Calculated properties

According to rev-vdW-DF2, Te3I in No. 166 has a volume of the conventional unit cell (hexagonal axes, 24 atoms) of 824.2 Å³ and a volume per atom of 34.34 Å³.
According to EAM (force field), the Fe-Pd-Ni compound Fe4Pd4Ni in No. 139 has a volume of the conventional unit cell (18 atoms) of 235.6 Å³ and a volume per atom of 13.09 Å³.
According to N12, MgSi2O5 in No. 63 has a volume of the conventional unit cell of 296.0 Å³ and a number of atoms in the cell of 32.
At the PBE+U level, EuB2TiO6 in No. 148 shows a volume of the conventional unit cell (hexagonal axes) of 348.6 Å³ and a number of formula units Z of 3.
At the SOGGA level, the lanthanum carbide LaC in No. 217 shows a volume of the conventional unit cell (Z = 8) of 450.6 Å³ and a volume per atom of 28.16 Å³.
At the r2SCAN meta-GGA level, Mn2Fe5Zn in I4/mmm (remark: doubtful: it relaxed to a cell whose proportions differ from the given one's by over 8%) shows a volume of the conventional unit cell (16 atoms) of 202.7 Å³ and a volume per atom of 12.67 Å³.
According to r²SCANh, Hg7Zn8SnS16 in P1 has a volume of the conventional unit cell (Z = 1) of 727.7 Å³.
At the PET-MAD-S 1.6 (machine-learned potential) level, CuGaSTe in C2 shows a volume of the conventional unit cell (Z = 4) of 363.7 Å³.
According to r2SCAN meta-GGA, the Ta-W-Mo compound TaW2Mo in No. 216 has a volume of the conventional unit cell (Z = 4) of 260.7 Å³.
At the AM05 level, vacancy-ordered double perovskite cesium tellurium bromide shows a volume of the conventional unit cell of 1419 Å³ and a number of formula units Z of 4.
According to r2SCAN meta-GGA, CeNbO4Cl in No. 12 has a volume of the conventional unit cell of 503.2 Å³ and a number of formula units Z of 4.
According to WC, the magnesium manganese mercury telluride Mg2MnHgTe4 in No. 156 (remark: not the ground state) has a volume of the conventional unit cell of 269.3 Å³, a number of atoms in the cell of 8 and a volume per atom of 33.66 Å³.
According to HSE06 hybrid DFT, the Hf-Ir-Zn compound Hf4IrZn3 in No. 47 has a volume of the conventional unit cell of 142.7 Å³ and a number of atoms in the cell of 8.
At the DFT (PBEsol) level, tungsten dioxide (WO2) in No. 225 shows a volume of the conventional unit cell of 116.5 Å³ and a number of atoms in the cell of 12.
According to PET-OMat-S (machine-learned potential), the hafnium niobium nitride Hf4NbN5 in No. 139 has a volume of the conventional unit cell (20 atoms) of 231.0 Å³ and a volume per atom of 11.55 Å³.
At the r²SCAN+rVV10 level, the Ni-Rh-In compound NiRhIn2 in No. 123 shows a volume of the conventional unit cell (Z = 1) of 62.48 Å³.